Computed values

r2SCAN + spin-orbit coupling predicts that Pt2CoZr (space group I4/mmm) has a magnetocrystalline anisotropy constant of 1.20 MJ/m³, a MAE of 0.47 meV per magnetic atom, a magnetic anisotropy field HK of 9.3 T, a magnetic hardness parameter of 3.77, an upper limit of the energy product of 21 kJ/m³ and a spin part of the magnetisation of 0.33 T.